BaTi2F10 in C2/c, Ta on Ti's site | DD-RSH-CAM (remark: further charges may be stable) | (+1/0) defect level above the top of the valence band: 7.05 eV | (+1/0) defect level below the bottom of the conduction band: 2.78 eV
Sr3AlP3 in Cmce, P on Al's site, in the growth that favours it most | r2SCAN+rVV10 with HSE06 band edges (remark: further charges may be stable) | defect formation energy at mid-gap: 1.44 eV
InTi6Sb in Amm2 | r²SCAN | formation energy: -0.3 eV per atom
CuMgGe in I4/mmm | r²SCAN | 450 nm reflectance: 42 % | 550 nm reflectance: 45 % | 633 nm reflectance: 55 % | 650 nm reflectance: 57 %
Rh(111) on a trigonal boria-structured B2O3(01−11) substrate | r2SCAN+rVV10 (remark: this method failed a lab check: a work of adhesion's change between two substrates) | work of separation W_sep: 0.62 J m⁻² | effective work of adhesion min(W_sep, 2γ_metal): 0.62 J m⁻² | contact angle: 140 °
Sn2SrO3 in Pcca | r2SCAN+rVV10 shifted to the HSE06 gap | static index of refraction (electronic only): 2.01 | high-frequency dielectric constant: 4.05 | refractive index at 589 nm: 2.12 | long-wavelength Δn: 0.146 | birefringence value (Δn) at λ = 589 nm: 0.200 | Abbe coefficient: 12
Mo4V5 in I4/mmm | r²SCAN | ε_2^inter(0.5 eV): 72 | ε_2^inter(0.75 eV): 50 | ε_2^inter(1 eV): 37 | ε_2^inter(1.25 eV): 32 | ε_2^inter(1.5 eV): 31 | ε_2^inter(2 eV): 28
Zn4CuLa2Ge3 in P-4m2 | r²SCAN | V_zz(La): -6.36 ×10²¹ V/m² | asymmetry parameter of the electric field gradient at La: 0.67 | size of the La NMR quadrupolar coupling C_Q: 31.7 MHz | highest La NQR frequency: 6.47 MHz | V_zz(Cu): -4.32 ×10²¹ V/m² | asymmetry parameter of the electric field gradient at Cu: 0.00
NbTiBa2O6 in Fm-3m | r²SCAN | volume: 13 A^3/atom
rhombohedral barium metatitanate, Dy replacing Ba (DyBa) | HSE06 (remark: further charges may be stable; 4f levels left out) | (+1/0) defect level above the top of the valence band: 3.65 eV | (+1/0) defect level below the bottom of the conduction band: 0.55 eV
NbIrSr2O6 in Fm-3m | r²SCAN | calculated band gap: 1.9 eV
Nb3V8Mo in P3m1 | r²SCAN | 450 nm reflectance: 61 % | 550 nm reflectance: 64 % | 633 nm reflectance: 63 % | 650 nm reflectance: 63 %
Au2Sc6ON in Fm-3m | r²SCAN | scandium 3d density of states at the Fermi energy per eV per scandium atom: 1.11 | gold 5d density of states at the Fermi energy per eV per gold atom: 0.12 | oxygen 2p density of states at the Fermi energy per eV per oxygen atom: 0.009 | nitrogen 2p density of states at the Fermi energy per eV per nitrogen atom: 0.013
SmLa2Rb3Te6 in C2/m | r2SCAN+rVV10 | hole effective mass along b: 0.52 mₑ | effective mass of holes in the a direction: 0.52 mₑ | hole effective mass m_h* normal to the (001) plane: 2.6 mₑ
orthorhombic Ba2ZnAs2(010)/monoclinic HgCdO2(100) interface | r2SCAN+rVV10 | work of separation W_sep: 0.830 J m⁻² | shortest distance across the interface: 2.67 Å
K2SrZnBi2 in Pmc21 | r2SCAN+rVV10 | mean atoms-in-molecules (AIM) basin volume for K: 24.0 Å^3 | mean atoms-in-molecules (AIM) basin volume for Sr: 21.5 Å^3 | mean atoms-in-molecules (AIM) basin volume for Zn: 22.8 Å^3 | mean atoms-in-molecules (AIM) basin volume for Bi: 54.0 Å^3
GeP in R-3m, at 600 K | r2SCAN+rVV10 | frequency ω at which the normalized cumulative κ_L of 100 nm grains reaches 50%: 99 cm⁻¹ | frequency ω at which the normalized cumulative κ_L of 100 nm grains reaches 90%: 156 cm⁻¹
BiMg2O2(AsO4) in Pnma | derived from HSE06, and from the study of self-trapping (r2SCAN, with the carrier's self-interaction removed), with any spin-orbit correction | calculated bandgap with any SOC correction, minus the depth of the electron polaron level: 3.00 eV
Ir4MnCe2As3 in P-4m2 | MACE-MPA-0 (machine-learned potential) (remark: not the ground state) | isotropic shear modulus μ (Hill approximation): 43.86 GPa | VRH-averaged elastic modulus E: 120.8 GPa | elastic tensor component C11: 230.2 GPa | elastic tensor component C12: 115.5 GPa | elastic tensor component C13: 145.0 GPa | elastic tensor component C33: 204.2 GPa
ScPd2In2 in P-3m1 | PET-OMAD-S (machine-learned potential) | volume: 20 A^3/atom
Au5Cr in Cmmm, on the lattice of WAu5 | GGA-PBEsol | lowest q = 0 optical phonon frequency ν_opt (minus sign if imaginary): 60.32 cm⁻¹
PbTh2C in R-3m | r²SCAN | 450 nm reflectance: 45 % | 550 nm reflectance: 51 % | 633 nm reflectance: 54 % | 650 nm reflectance: 54 %
Pt1.5Sc1.5In in Pm, random solid solution | r²SCAN (remark: The cell didn't keep the structure that is given, since its atoms moved up to 3.9 Å from their sites and it was strained by 8%, so its values are those of a distorted form) | formation energy: -0.9 eV per atom
HfWTi2C4 in Pmmm | r²SCAN | calculated band gap: 0.0 eV
Al4Pt4Pd5 in I4/m | r²SCAN | modulus of rigidity: 54.5 GPa | modulus of elasticity in tension: 149 GPa | Poisson's ratio: 0.37 | volumetric mass density: 12.5 g cm⁻³ | bulk modulus −V(∂P/∂V): 193 GPa | universal elastic anisotropy index: 0.17
CoGe (cobalt monogermanide) in P6/mmm | r²SCAN | modulus of rigidity: 106 GPa | modulus of elasticity in tension: 265 GPa
SnGe4C in P3m1 | PET-MAD-S 1.6 (machine-learned potential) | lowest q = 0 optical phonon frequency ν_opt (minus sign if imaginary): 44.96 cm⁻¹
Ir2CoMo in Cmcm | r²SCAN | mean atoms-in-molecules (AIM) basin volume for Mo: 11.9 Å^3 | mean atoms-in-molecules (AIM) basin volume for Co: 10.0 Å^3 | mean atoms-in-molecules (AIM) basin volume for Ir: 16.3 Å^3
CoLa2O4 in Cmce, spins alternating (001) planes | GGA-PBEsol | volumetric mass density: 7.378 g cm⁻³ | mean nearest-neighbor separation: 2.136 Å
InCl5 in P2/m | HSE06 | calculated band gap: 3.2 eV
SnIrLu in P-62m | r²SCAN | worst-axis ρ_0λ: 26.4 ×10⁻¹⁶ Ω m²
Ti2TaC3 in P-3m1 | HSEsol | N(E) within ~0.2 eV of E_F: 0.199 states/eV per atom